Task: estimate the r2SCAN meta-GGA result for LaTh3N5 [R3m, #160].
Answer: unit-cell volume (hexagonal axes) 479.8 Å³ and number of formula units Z 3

Q: What does HSE06 hybrid DFT give for Bi12Ga11BO48 [Cmmm, #65]?
A: The volume of the unit cell is 1655 Å³ and the number of atoms in the cell is 144.

Q: What does OFR2 give for MnCo2Sn [Fm-3m]?
A: The unit cell volume (16 atoms) is 206.2 Å³ and the volume per atom is 12.89 Å³.

Q: What does MACE-MPA-0 (machine-learned potential) give for MnS [Cmc21, #36] (remark: doubtful)?
A: The unit cell volume is 184.2 Å³ and the number of formula units Z is 4.

Task: estimate the SevenNet-0 (machine-learned potential) result for WC-type TaC.
Answer: volume of the conventional unit cell 23.29 Å³ and number of atoms in the cell 2

Task: estimate the r2SCAN-L result for chalcopyrite CuGaSe2 [I-42d, #122].
Answer: cell volume 353.9 Å³, number of atoms in the cell 16 and volume per atom 22.12 Å³

Q: What does rev-vdW-DF2 give for NbWS3Se [R3m, #160]?
A: The unit cell volume (hexagonal axes, Z = 3) is 342.8 Å³ and the volume per atom is 19.04 Å³.

Q: What does GGA-PBE give for Zr2VIn2 [P4/mbm, #127]?
A: The unit cell volume is 219.6 Å³, the number of atoms in the cell is 10 and the volume per atom is 21.96 Å³.

Q: What does PET-OMAD-S (machine-learned potential) give for Hf2TiPt9 [P-3m1]?
A: The cell volume (Z = 1) is 185.5 Å³ and the volume per atom is 15.46 Å³.

Task: estimate the r2SCAN meta-GGA result for ScZr4N4 [I4/m, #87].
Answer: unit cell volume (18 atoms) 241.2 Å³ and volume per atom 13.40 Å³

Q: What does r2SCAN meta-GGA give for antifluorite Mg2Sn [Fm-3m]?
A: The volume of the conventional unit cell (12 atoms) is 308.6 Å³ and the volume per atom is 25.72 Å³.

Q: What does GGA-PBEsol give for KNaCaSn [F-43m, #216]?
A: The cell volume (Z = 4) is 480.8 Å³.

Q: What does r2SCAN meta-GGA give for Li2AgSn [F-43m]?
A: The unit cell volume (16 atoms) is 281.5 Å³.

Task: estimate the SevenNet-0+D3(BJ) (machine-learned potential) result for InAlO3 [C2/m, #12].
Answer: unit cell volume 221.9 Å³ and number of atoms in the cell 20

Task: estimate the r2SCAN+rVV10 result for Na2SnCl6 [R-3, #148].
Answer: unit-cell volume (hexagonal axes) 682.0 Å³ and number of formula units Z 3

Q: What does GGA-PBEsol give for FeInGaSe4 [I-4]?
A: The unit-cell volume is 349.0 Å³, the number of formula units Z is 2 and the volume per atom is 24.93 Å³.